Task: estimate the r²SCAN result for NdPt3B (space group P4mm).
Answer: real part ε1 of the complex permittivity for 633 nm light 2.4 and imaginary relative permittivity (2nk) at 633 nm 36

Q: What does PET-OMat-S (machine-learned potential) give for Zr3Zn (space group Pm-3m)?
A: The wavenumber of the lowest-lying optical phonon at the Brillouin zone centre (negative if imaginary) is 144.0 cm-1.

Q: What does r²SCAN+rVV10 give for AuF2 (space group Immm)?
A: The effective electron mass in the a direction is 0.61 m_e, the effective mass of electrons along the crystallographic b axis is 17 m_e and the electron effective mass along c is 20 m_e.

Task: estimate the r²SCAN with HSE06 band edges result for Er replacing Ga in zinc blende GaAs (space group F-43m) (in the growth regime where the defect forms most readily).
Answer: defect formation enthalpy with the Fermi energy at midgap 2.25 eV

Task: estimate the OFR2 result for RhCu4Al5 (space group P4/m).
Answer: DOS within ~0.2 eV of EF 0.228 states/eV per atom

Task: estimate the PBEsol+D3 result for Mg3Cd3S4Se2 (space group P3m1) (biaxial ε∥ = -3%, (0001) plane).
Answer: CBM effective mass 0.17 m_e

Q: What does HISS give for MoPt2Au2 (space group P-3m1)?
A: The calculated band gap is 0.00 eV.

Q: What does HSE06 + SOC give for the interface of AlxGa1−xN (x = 0.6875) with AlxGa1−xN (x = 0.5625) on GaN(0001)?
A: The CBM of the second layer relative to the first layer is -0.171 eV, the calculated energy gap of the first layer is 4.447 eV and the calculated energy gap of the second layer is 4.217 eV.